Calculated properties

We ran N12 on VGeP (space group I4mm) and found that its volume of the unit cell is 76.33 Å³ and its number of atoms in the cell is 6. We ran r2SCAN+rVV10 on TlSi3As3 (space group Pbam) and found that its volume of the unit cell (Z = 4) is 685.7 Å³. When AuLaNaP (space group F-43m) is calculated with PET-OMat-S (machine-learned potential), the volume of the unit cell (16 atoms) is 374.9 Å³. When CuFe5O8 (space group R-3m) is calculated with PET-OMat-S (machine-learned potential) (remark: not the ground state), the volume of the unit cell (hexagonal axes, 42 atoms) is 465.4 Å³ and the volume per atom is 11.08 Å³.